Simulation summary

[r2SCAN+rVV10] monoclinic Cs3GeSe3 (C2/c, monoclinic): theoretical lowest direct bandgap = 2.05 eV
[r2SCAN meta-GGA] monoclinic Ca4YO(BO3)3 (Cm, monoclinic): largest electro-optic tensor element rij = 2.26 pm/V, (n³r)_max = 12.0 pm/V, largest n³r divided by the dielectric constant along the field = 1.14 pm/V
[r2SCAN+U] rhombohedral Pr3Mn2Sb3O14 (R-3m, rhombohedral): B/G = 1.91, compressional wave velocity = 6.66 km s⁻¹, transverse wave speed cT = 3.70 km s⁻¹, mean sound velocity vm = 4.12 km s⁻¹, Debye temperature θD = 519 K, lower limit of lattice thermal conductivity = 1.4 W/(m K)
[r2SCAN meta-GGA] monoclinic Mg2Rh3O8 (C2/m, monoclinic), at T = 600 K: cubic-to-harmonic force ratio in percent at classical thermal displacements = 24, percent of heat-carrying phonon scattering due to four-phonon processes = 7, coherence contribution to lattice thermal conductivity in percent = 8
[r2SCAN+rVV10] monoclinic Ba2PdSb2 (C2/m, monoclinic): electric field gradient Vzz at Pd = -7.85 ×10²¹ V/m², electric field gradient asymmetry η at the palladium nucleus = 0.98, magnitude of the Pd quadrupole coupling constant = 125 MHz, max. NQR freq. (Pd) = 33.2 MHz
[r2SCAN meta-GGA] orthorhombic ZnCrTiS4 (Imma, orthorhombic), at T = 600 K: phonon frequency at 50% of cumulative κ_lat (grain size 100 nm) = 68 cm-1, phonon frequency at 90% of cumulative κ_lat (grain size 100 nm) = 164 cm-1
[r2SCAN shifted to the HSE06 gap] HgPdTeO6 (P-31c): refractive index n (λ → ∞) = 2.44, electronic dielectric constant = 5.93, index of refraction n for 589 nm light = 2.63, Δn(λ → ∞) = 0.219, refractive-index anisotropy at 589 nm = 0.282, Abbe no. = 8.1
[DFT (PBE)] orthorhombic Hf3CrMn2Si6 (Immm, orthorhombic): atomic volume = 14.5 Å³ per atom
[r2SCAN meta-GGA] Sc3GaO (Pm-3m): G = 74.0 GPa, modulus of elasticity = 182 GPa, Poisson ratio = 0.23, ρ = 4.49 g/cm^3, bulk modulus (K) = 113 GPa, elastic anisotropy (universal index) = 0.01
[DFT (PBEsol)] rhombohedral KTlPb2Br6 (R3, rhombohedral): frequency of the lowest Γ-point optical mode (negative values denote imaginary frequencies) = 31.17 cm-1, mean electronic dielectric constant ε∞ = 4.617, long-wavelength index of refraction (isotropic average) = 2.149
[DFT (PBEsol)] orthorhombic Ru2RhNiAl4 (Pmm2, orthorhombic) (remark: without LO-TO splitting): ω_max(Γ) = 406 cm-1
[r2SCAN+rVV10] Cmcm YBO3(100) on R-3m RbLuO2(0001): closest atomic contact across the interface = 3.00 Å